With r²SCAN with HSE06 band edges, we obtain for P on S's site in HP2-SiS2 (space group P21/c) (site 4e at 0.41 0.14 0.58) a (+/0) donor level above the valence band of 0.71 eV, a (+/0) donor level below the conduction band of 3.15 eV, a (0/-) acceptor level above the valence band of 2.20 eV and a (0/-) acceptor level below the conduction band of 1.66 eV.
Calculations on hexagonal ErAgPb (space group P6̄2m, No. 189) with hybrid DFT (HSE06) yield an intrinsic thermopower at room temperature of -11 μV K⁻¹, an intrinsic thermopower at 600 K of -12 μV K⁻¹ and an intrinsic thermopower at 900 K of -4 μV K⁻¹.